Calculated properties

Formula	experimental value	Method	Remark	ρ [g/cm³]
Ni2In-type SrF<sub>2</sub>	SrF2 (phase not stated): density = 4.32 g/cm³ (single crystal, 4 K)	r2SCAN meta-GGA	elastically unstable	4.97